Task: estimate the r2SCAN+rVV10 result for PtPdMnO6 [P312, trigonal] (remark: another spin order may be lower).
Answer: total magnetic moment per formula unit 3.00 μB

Task: estimate the PBE0 result for Fe2P-type Pd2Ge.
Answer: total magnetic moment per formula unit 0.00 μB

Task: estimate the PBEsol result for Sn4CoFe3 [Im-3m, cubic] (remark: not the ground state).
Answer: total magnetic moment per formula unit 1.78 μB

Q: What does r2SCAN-L give for Ni5In [Cmmm]?
A: The total magnetic moment per formula unit is 1.80 μB.

Q: What does PBEsol+SOC give for MnTiF6 [Fm-3m] (remark: other calculations of this phase find no net moment)?
A: The total magnetic moment per formula unit is 5.00 μB.

Q: What does r2SCAN+rVV10 give for SnAgKTe2 [Pnma, orthorhombic]?
A: The total magnetic moment per formula unit is 0.00 μB.

Task: estimate the r2SCAN result for Rb2KVF6 [Fm-3m].
Answer: total magnetic moment per formula unit 2.0 μB

Task: estimate the r2SCAN result for TcMnCsF6 [Imma, orthorhombic].
Answer: total magnetic moment per formula unit 0.00 μB

Task: estimate the r2SCAN result for ScMoN2 [P63/mmc].
Answer: total magnetic moment per formula unit 0.00 μB

Task: estimate the r2SCAN+U+rVV10 result for Al2Mn4Bi2PbCaO16 [Pm, monoclinic] (remark: the magnetic order is undecided).
Answer: total magnetic moment per formula unit 12.00 μB

Task: estimate the PBEsol result for Ga2MnSe4 [I-4, tetragonal] (remark: other calculations of this phase find no net moment).
Answer: total magnetic moment per formula unit 5.00 μB

Q: What does r2SCAN give for Sr3BaAs2 [P-3m1, trigonal]?
A: The total magnetic moment per formula unit is 0.00 μB.

Q: What does r2SCAN+U give for Mn2CuCaO6 [C2/m, monoclinic]?
A: The total magnetic moment per formula unit is 0.00 μB.

Task: estimate the r2SCAN+rVV10 result for B2C17N5 [Cm, monoclinic].
Answer: total magnetic moment per formula unit 0.00 μB

Task: estimate the r2SCAN+rVV10 result for Ta2CuO6 [P-1, triclinic] (remark: not the ground state).
Answer: total magnetic moment per formula unit 1.00 μB

Q: What does r2SCAN give for SnFe4Lu2GeSi2 [Amm2, orthorhombic]?
A: The total magnetic moment per formula unit is 10.11 μB.